First-principles data

crystal  space group  functional  result
CdSb2S4  R-3m  HSE06+D3  conventional cell volume (hexagonal axes, 21 atoms) 487.5 Å³
HfZrVTiO8  Cmm2, No. 35  PBE  conventional cell volume 282.8 Å³; number of atoms in the cell 24
Ba2SrPbS4  P2/m, No. 10  PBEsol  cell volume (8 atoms) 231.0 Å³
cubic perovskite potassium manganese fluoride  Pm-3m, No. 221  r2SCAN  unit cell volume (Z = 1) 72.83 Å³; volume per atom 14.57 Å³
hexagonal divanadium nitride  -  PET-OMat-S (machine-learned potential)  unit-cell volume 94.97 Å³; number of atoms in the cell 9; volume per atom 10.55 Å³
MgC2 (magnesium acetylide)  C2/m, No. 12  r2SCAN  conventional cell volume (Z = 4) 145.4 Å³; volume per atom 12.11 Å³
NaCuTe  P4/nmm, No. 129  HSE06+D3  unit cell volume 125.2 Å³; number of atoms in the cell 6
Zr2TaS6  C2/m, No. 12  rVV10  volume of the conventional unit cell 394.3 Å³; number of formula units Z 2
SrNiTeO6  P312, No. 149  PBEsol  volume of the conventional unit cell 118.7 Å³; number of atoms in the cell 9; volume per atom 13.19 Å³
PbSbO2Cl  Cmcm, No. 63  PBE0  unit-cell volume (20 atoms) 380.3 Å³; volume per atom 19.01 Å³
Na3AsS3 (sodium thioarsenite)  R3c, No. 161  SevenNet-0 (machine-learned potential)  unit cell volume (hexagonal axes) 977.8 Å³; number of atoms in the cell 42
Au4Cd3Zn  Pmma  r2SCAN  conventional cell volume 288.3 Å³; number of atoms in the cell 16; volume per atom 18.02 Å³
Ba2ZrSe4  I4/mmm  r2SCAN+rVV10  unit-cell volume 437.4 Å³; number of atoms in the cell 14
NdSc3(BO3)4  R32  PBE  conventional cell volume (hexagonal axes, Z = 3) 675.6 Å³
V3MoO6  R3, No. 146  PBEsol  conventional cell volume (hexagonal axes) 289.2 Å³; number of atoms in the cell 30
Li4SiCS6  C2  PBEsol  conventional cell volume (24 atoms) 445.2 Å³
RuPt3Ni2  P3m1, No. 156  PET-OMat-S (machine-learned potential)  unit cell volume 83.80 Å³; number of atoms in the cell 6
Mg2AuInSe4  Cm, No. 8  HSE06  unit cell volume 433.5 Å³; number of atoms in the cell 16
MoReCl7  P2/c, No. 13  r2SCAN+U+rVV10  unit cell volume 853.6 Å³; number of atoms in the cell 36
Ca2Cu  Pnma, No. 62  PET-OMat-S (machine-learned potential)  unit cell volume 345.8 Å³; number of formula units Z 4
In2NbBr6  C2/m  r2SCAN  volume of the unit cell 571.8 Å³; number of formula units Z 2
B2 WMo  -  AM05  unit-cell volume 31.09 Å³; number of formula units Z 1
BaSr3O2I4  Cm  MACE-MPA-0 (machine-learned potential)  unit cell volume (20 atoms) 679.8 Å³
KFe2As2  I4/mmm, No. 139  PBE  volume of the unit cell 198.4 Å³; number of atoms in the cell 10; volume per atom 19.84 Å³